DFT results

SrAlGe (P-6m2, #187)
functional: r2SCAN meta-GGA
average net Bader charge per Sr atom: 1.33 e
average net Bader charge per Al atom: 1.03 e
average net Bader charge per Ge atom: -2.36 e

TiZr2N (Immm, #71)
functional: DFT (PBEsol)
heat of formation: -1.05 eV atom⁻¹

LaZn2PN4 (I-42m, #121)
functional: r2SCAN meta-GGA
volume per atom: 11.9 Å^3/atom

Lu7Ni2Te2 (Imm2, #44)
functional: r2SCAN meta-GGA
lutetium 5d density of states at the Fermi energy per eV per lutetium atom: 0.86
lutetium 4f density of states at the Fermi energy per eV per lutetium atom: 0.002
nickel 3d density of states at the Fermi energy per eV per nickel atom: 0.27
tellurium 5s density of states at the Fermi energy per eV per tellurium atom: 0.010
tellurium 5p density of states at the Fermi energy per eV per tellurium atom: 0.050

AgAlS2 (P3m1, #156), -1% biaxial strain in the (10-10) plane
functional: r2SCAN meta-GGA
remark: without LO-TO splitting
top zone-centre optical mode: 450 1/cm

BaCO3 (Pmmn)
functional: r2SCAN meta-GGA
electron DOS effective mass: 6.3 m₀
N_c at room temperature: 3.9e+20 per cm³
E_CB2 − E_CB1: 0.00 eV
effective mass of holes: 2.4 m₀
valence band DOS mass: 3.4 m₀
valence band effective density of states N_v at room temperature: 1.6e+20 per cm³

Cs3RbCd2F9 (P-3m1)
functional: r2SCAN meta-GGA
magnetic moment per atom: 0.07 μ_B/atom

BaRhAl4 (Pmma, #51)
functional: r2SCAN meta-GGA
elastic tensor component C44: 40.9 GPa
elastic tensor component C55: 28.9 GPa
elastic tensor component C66: 66.0 GPa

Ba2OF2 (Ibam, #72)
functional: r2SCAN meta-GGA
abs(C_Q) for O: 1.18 MHz
max. NQR freq. (O): 0.318 MHz
electric field gradient V_zz at F: 1.25 ×10²¹ V/m²
EFG asymmetry (F): 0.48

Sn2CuIn (P4/mmm, #123)
functional: r2SCAN meta-GGA
product of resistivity and electron mean free path along the c direction: 8.828 10⁻¹⁶ Ω m²

LuHSe (P-6m2)
functional: r2SCAN meta-GGA
energy above hull (E_hull): 0.0 meV per atom
atomization energy per atom: 4.62 eV atom⁻¹
density ρ: 9.12 g/cc

LaCoAl (Pnma, #62)
functional: r2SCAN meta-GGA
density of states at the Fermi level: 0.68 per eV per atom

Ti2Ir2RhPt3 (Fmmm)
functional: HSE06 hybrid DFT
heat of formation: -0.94 eV atom⁻¹

CsNaSnBr4 (P2_1/m, #11)
functional: r2SCAN+rVV10
occupied Br 4p band center relative to the valence band maximum: -1.78 eV

LaIr2Al2 (I4/mmm, #139)
functional: MACE-MPA-0 (machine-learned potential)
elastic tensor component C44: 44.79 GPa
ν_VRH: 0.302
speed of sound (longitudinal, polycrystalline): 4.058 km s⁻¹
polycrystalline transverse sound velocity: 2.161 km s⁻¹
θ_D^el: 268.6 K

Y2In3Si (Pmm2, #25)
functional: r2SCAN meta-GGA
intraband plasma frequency: 3.68 eV
RMS Fermi velocity: 5.65 ×10⁵ m/s
λ × ρ_0: 22.0 ×10⁻¹⁶ Ω m²
lowest free-carrier plasma energy: 3.52 eV
largest principal plasma frequency: 3.81 eV
resistivity × MFP along the best axis: 20.0 ×10⁻¹⁶ Ω m²

C14H18ClNO2 (P-1, #2)
functional: r2SCAN+rVV10
heat of formation: -0.19 eV atom⁻¹

PdPt4Ni3 (I4/mmm, #139), +0.5% biaxial strain in the (110) plane
functional: HSE06 hybrid DFT
calculated bandgap: 0.00 eV

Zr3SnN (Cmcm, #63)
functional: r2SCAN meta-GGA
electric field gradient V_zz at Sn: 13.4 ×10²¹ V/m²
EFG asymmetry (Sn): 0.58
electric field gradient V_zz at N: -0.69 ×10²¹ V/m²
EFG asymmetry (N): 0.87
abs(C_Q) for N: 0.343 MHz
max. NQR freq. (N): 0.332 MHz

La3RuIn (P-1)
functional: r2SCAN meta-GGA
saturation magnetic polarisation J_s: 0.036 T
electron spin polarisation at ε_F: 9 %

SnPO3F (P2_1/c, #14)
functional: r2SCAN+rVV10
average on-site harmonic force constant for tin: 158 N/m
average on-site harmonic force constant for phosphorus: 1025 N/m
average on-site harmonic force constant for oxygen: 347 N/m
average on-site harmonic force constant for fluorine: 226 N/m

Hf2SnSiO8 (Imm2, #44)
functional: SevenNet-0+D3(BJ) (machine-learned potential)
remark: without LO-TO splitting
top zone-centre optical mode: 826 1/cm

CuCoSnS4 (Imma)
functional: r2SCAN meta-GGA
elastic tensor component C44: 60.2 GPa
elastic tensor component C55: 62.7 GPa
elastic tensor component C66: 38.4 GPa

AlCl3·6H2O (R-3c)
functional: r2SCAN+rVV10
energy above hull (E_hull): 0.0 meV per atom
atomization energy per atom: 3.72 eV atom⁻¹
density ρ: 1.74 g/cc
measured: density = 1.666 g/cm³ (chloraluminite, from X-ray cell)